Simulation summary

Crystal	Space group	Theory	Remark	Formation energy per atom [eV/atom]	measured
MgNiCoF₆	P3̄1c	r²SCAN+U	-	-2.80	-
ordered Si₂.₅Ge₀.₅SnC	Cm	r²SCAN	-	0.23	-
Li2ZnSiS2Te2	C2	r²SCAN+SOC	-	-0.87	-
NiGe₂O₅	P6₃/mmc	r²SCAN+U	-	-1.47	-
Bi₂O₅	C2/c	r²SCAN+rVV10	-	-0.81	-
KPBr4	P21/c	r²SCAN+rVV10	-	-0.85	-
Ta3TiRu4	Im-3m	SevenNet-0 (machine-learned potential)	-	-0.46	-
Sc₂AsPO₆	R3m	vdW-DF2	doubtful: it includes the strain energy of another functional's geometry	-2.55	-
BGGS	P1	HSE06	-	-1.06	-
ilmenite-type sodium metabismuthate	-	B3LYP	-	-1.16	-
K₃Sr₂AmO₆	C2/m	r²SCAN	-	-2.45	-
SrNiGa₂	Cmcm	r²SCAN	-	-0.46	-
KSr2V4Si2N11	P4bm	r²SCAN	-	-1.12	-
Bi2NiHfO6	R3	r²SCAN+U+rVV10	-	-2.04	-
Pd₁₂Ag₃Sn	P4/mmm	MACE-MPA-0 (machine-learned potential)	-	-0.14	-
ordered Mg₂Ge₀.₅Sn₀.₅	R3̄m	HSE06	doubtful: it includes the strain energy of another functional's geometry	-0.27	-
BaSrTl2I6	R3	PET-MAD-S 1.6+D3(BJ) (machine-learned potential)	-	-1.70	-
ytterbium dichloride	Pbca	r²SCAN	-	-2.60	formation enthalpy -800 kJ/mol (298 K)
LiCa₂SiN₃	P2₁/c	r²SCAN	-	-1.20	-
YIrW₃Se₁₂	P312	HSE06+D3	-	-0.32	-
CeCdAsN	P4/nmm	r²SCAN	-	-1.05	-
Ba₃Ac₂PuN₆	C2/m	r²SCAN	-	-1.01	-
C₁₁H₁₈N₂O₂	P1̄	r²SCAN+rVV10	-	-0.27	-
double perovskite barium yttrium tantalate	Fm3̄m	r²SCAN0	-	-3.52	-
Zr₂HgAl	P4/mmm	RPA@r²SCAN	-	-0.38	-
Rb2SnTe3	P-1	r²SCAN+rVV10	-	-0.83	-
Cd2InPN4	Pmn21	r²SCAN+D4	-	-0.26	-
KNi₄O₈	R3̄m	r²SCAN	-	-1.13	-
FrCmPo₂	R3̄m	r²SCAN+rVV10	-	-1.28	-
scandium oxide fluoride	P2₁/m	r²SCAN	-	-4.05	-
Rb₂Ho₂NpSe₆	C2/m	r²SCAN+rVV10	-	-1.92	-
ordered TiNbSe₀.₅S₀.₅	Imma	vdW-DF3-opt2	-	-0.89	-